When Ta5Mo4Pt [P4/mmm] is calculated with PET-MAD-S 1.6 (machine-learned potential), the conventional cell volume (Z = 1) is 167.5 Å³.